Formula & Symmetry & Theory & Result \\
\hline
SiAs4Se8 & F-43m & r2SCAN+rVV10 & cell volume V (Z = 4) 1299 Å³ \\
tetragonal LaMgSb & I4/mmm & r²SCAN & cell volume V 338.4 Å³; number of atoms in the cell 12 \\